## SrPtGa (space group Pnma)
r²SCAN results
density: 8.92 g/cm³
cohesive energy: 4.31 eV/atom
states at Fermi level: 0.77 per eV per atom

## NdMn6Si6 (space group P6/mmm)
MACE-MPA-0 (machine-learned potential) results
shear modulus (Hill average): 77.31 GPa
Young's modulus (Hill average): 192.3 GPa
elastic constant C11: 198.0 GPa
elastic constant C12: 91.41 GPa
elastic constant C13: 53.18 GPa
elastic constant C33: 350.4 GPa